When valence-band holes in gallium aluminum antimonide GaAl4Sb5 [Imm2] is calculated with r2SCAN with spin–orbit coupling (remark: The undoped crystal's own electrons and holes change the coefficient by 10 μV/K or more up to 10¹⁸ per cm³ at 900 K, and the second set's often at heavier doping and lower temperature too. Those values hang on the gap, and on giving electrons and holes the same relaxation time. r2SCAN usually makes a gap too narrow. HSE06 gives these bands a gap of 1.38 eV), the maximum S²σ/τ at 300 K is 5.2 ×10¹⁰ W/(m K² s), the maximum S²σ/τ at 600 K is 16 ×10¹⁰ W/(m K² s) and the maximum S²σ/τ at 900 K is 32 ×10¹⁰ W/(m K² s).